Calculations on Ba2Cu2SbO6 (space group C2/m) with DFT-r2SCAN yield a calculated width of the forbidden gap in the insulating spin sub-band of 1.58 eV.

With DFT-r2SCAN, we obtain for trigonal K3Li2CuF9 (space group P-3m1, no. 164) a calculated width of the forbidden gap in the insulating spin sub-band of 2.13 eV.

Calculations on rhombohedral Mn3TiS6 (space group R3, no. 146) with DFT-r2SCAN yield a calculated width of the forbidden gap in the insulating spin sub-band of 1.35 eV.

Calculations on trigonal SrLa2Mn3O9 (space group P-3m1, no. 164) with r²SCAN+U yield a calculated width of the forbidden gap in the insulating spin sub-band of 3.36 eV.

Calculations on tetragonal Sr2NiO3Cl (space group P4/nmm, no. 129) with r²SCAN+U yield a calculated width of the forbidden gap in the insulating spin sub-band of 2.22 eV.

With DFT-r2SCAN, we obtain for monoclinic Sr2ScTiO6 (space group C2/m, no. 12) a calculated width of the forbidden gap in the insulating spin sub-band of 3.76 eV.

With DFT-r2SCAN, we obtain for triclinic Cs(Cl2)(NO3)2 (space group P-1, no. 2) a calculated width of the forbidden gap in the insulating spin sub-band of 3.39 eV.

With r²SCAN+U, we obtain for monoclinic Na4FePtO6 (space group C2, no. 5) a calculated width of the forbidden gap in the insulating spin sub-band of 2.38 eV.